Simulation summary

| formula | space group | case | method | static permittivity |
|---|---|---|---|---|
| Bi₂W₂O₉ | Pbcn | - | DFT (r2SCAN) | 40.4 |
| Cd3PBrI2 | Pm | +1.5% uniaxial strain along [010] | DFT-PBEsol | 9.1 |